Within r²SCAN, the v_{Mo}× defect in Mg3MoO6 (space group #146) (Mo-rich conditions) is found to have a formation energy of 14.88 eV.